Q: What does DFT (LDA) give for RbLi2SbBr6 [R-3] (-1.6% (0001) biaxial strain)?
A: The atomic volume is 30.7 Å³/atom.

Q: What does r2SCAN+rVV10 give for Ba2(CN2)Cl2 [C2/m]?
A: The C–N nearest-neighbor distance is 1.23 Å, the Ba–N nearest-neighbor distance is 2.77 Å and the Ba–Cl nearest-neighbor distance is 3.13 Å.

Q: What does DFT-r2SCAN give for CaZrRuO6 [P-31c] (evaluated at temperature T = 300 K)?
A: The lattice contribution to the thermal conductivity parallel to a is 3.1 W m⁻¹ K⁻¹, the b-direction phonon thermal conductivity kph is 3.1 W m⁻¹ K⁻¹ and the c-axis lattice thermal conductivity is 2.1 W m⁻¹ K⁻¹.

Task: estimate the r2SCAN+rVV10 result for Cs2PaSeI5 [I4mm].
Answer: band-gap shift per unit pressure -28.3 meV/GPa, theoretical V(dE_g/dV) 0.38 eV, theoretical volume deformation potential of the minimum direct band gap 0.38 eV and bulk modulus B 13.6 GPa

Q: What does PBEsol+U give for potassium silver trifluoride (KAgF3) [Pnma]?
A: The frequency of the most intense IR-active phonon is 429 1/cm, the IR intensity of the most intense mode is 276 km/mol, the total IR intensity is 976 km/mol and the highest polar LO phonon frequency is 473 1/cm.

Task: estimate the DFT-PBEsol result for RuCoAl (001) [Cmcm] (4.2-Å-thick slab).
Answer: total magnetic moment per atom 0.75 μ_B/atom

Task: estimate the r2SCAN+U result for Mg14CoMnO16 [P4/mmm] (at 600 K).
Answer: size of cubic forces relative to harmonic forces in per cent for classical thermal motion 18 and percentage contribution of four-phonon processes to the scattering of heat-carrying phonons 10

Task: estimate the r2SCAN+rVV10 result for the (110) surface of ZrCoBi [F-43m] (no spin).
Answer: surface energy γ 1.83 J m-2

Q: What does DFT-r2SCAN give for ScCuGe [P6_3mc]?
A: The compression modulus is 112 GPa.

Task: estimate the r2SCAN+U result for Mg14ZnCoO16 [P4/mmm] (evaluated at temperature T = 600 K).
Answer: frequency at 50% cumulative lattice thermal conductivity 75 1/cm and frequency at 90% cumulative lattice thermal conductivity 365 1/cm

Task: estimate the DFT-r2SCAN result for CsRbSi4O9 [P6_3].
Answer: G-modulus 73 GPa and Young's modulus E 176 GPa

Q: What does r2SCAN+rVV10 give for ethanol (C2H6O) [Pc]?
A: The B/G ratio is 2.03, the vl is 4.00 km s⁻¹, the sound velocity vT (shear mode) is 2.18 km s⁻¹, the average acoustic velocity is 2.43 km s⁻¹, the T_Debye is 368 K and the minimum phonon thermal conductivity is 1.2 W m⁻¹ K⁻¹.

Q: What does DFT-r2SCAN give for Ta on Hf's site in HfZrO4 [Pc] (an ordered alloy)?
A: The (0/+) level relative to the valence band maximum is 3.94 eV and the (-/0) level relative to the valence band maximum is 4.22 eV.

Q: What does DFT-HSE06 give for Na2Fe3Cl8 [R-3]?
A: The max abs(m) in Fe atomic spheres is 3.62 μB.

Q: What does DFT-r2SCAN give for Li4Al3 [Immm]?
A: The wavenumber of the lowest-lying optical phonon at the Brillouin zone centre (negative if imaginary) is -54.97 1/cm.

Q: What does DFT-r2SCAN give for MgGaAlS4 [I-4] (evaluated at temperature T = 600 K)?
A: The phonon frequency below which 50% of the heat is carried for a grain size of 100 nm is 67 1/cm and the phonon frequency below which 90% of the heat is carried for a grain size of 100 nm is 137 1/cm.